| crystal | symmetry | theory | hull distance [meV atom⁻¹] | energy of cohesion [eV/atom] | DOS at the Fermi level [per eV per atom] | band-structure Sommerfeld coefficient γ_band [mJ/(mol K²)] | ρ_calc [g/cm³] |
|---|---|---|---|---|---|---|---|
| Ni5CuZn2 | Pbam, orthorhombic | r²SCAN | 32 | 3.86 | 0.70 | 13.28 | 9.09 |